Simulation summary

1. tetragonal CsNaHgSe2 (I-4m2): PBEsol C13 12.82 GPa, C33 28.77 GPa, C44 9.66 GPa, polycrystalline Poisson's ratio ν (Hill average) 0.264, longitudinal sound velocity v_l (polycrystalline) 2.556 km s⁻¹, isotropic aggregate V_S 1.448 km s⁻¹
2. hexagonal BaGe3O4 (P-62c): r2SCAN C13 23.34 GPa, C33 181.7 GPa, C44 40.55 GPa, polycrystalline Poisson's ratio ν (Hill average) 0.267
3. LaPbO2Br (I4mm): r2SCAN C13 16.67 GPa, C33 26.35 GPa, C44 14.90 GPa, polycrystalline Poisson's ratio ν (Hill average) 0.233, longitudinal sound velocity v_l (polycrystalline) 3.032 km s⁻¹, isotropic aggregate V_S 1.789 km s⁻¹
4. hexagonal FeIrGa (P-62m): PBEsol C13 106.5 GPa, C33 312.3 GPa, C44 53.50 GPa, largest atomic spin magnetic moment 2.757 μ_B, polycrystalline Poisson's ratio ν (Hill average) 0.349, longitudinal sound velocity v_l (polycrystalline) 4.740 km s⁻¹